Ti8Fe6IrRh (I4/mmm, no. 139) | GGA-PBEsol | shear sound speed (polycrystalline) 3.130 km s⁻¹ | Debye temperature from elastic constants 445.1 K
In3IrAu2 (P4/mmm, no. 123) | HSE06 hybrid DFT | formation energy -0.11 eV atom⁻¹
TiCu5Ga2 (P4/mmm, no. 123) | r2SCAN meta-GGA | colour parameter L* 75 | a* (CIELAB colour) -1 | CIE 1976 b* coordinate -5 | chroma C* 5
Ti4ZnAl4 (I4/mmm, no. 139) | r2SCAN meta-GGA | atomic volume 15.9 Å³ per atom